| Formula | Symmetry | Case | Functional | Relative weight of four-phonon processes in the scattering of heat-conducting phonons at room temperature (r2SCAN Boltzmann transport) [%] | Cutoff MFP giving half of the total lattice thermal conductivity at room temperature by the BTE with the r2SCAN meta-GGA [nm] |
|---|---|---|---|---|---|
| CeCmO4 | I41/amd | temperature: 300 | r2SCAN meta-GGA | 3.0 | 18.1 |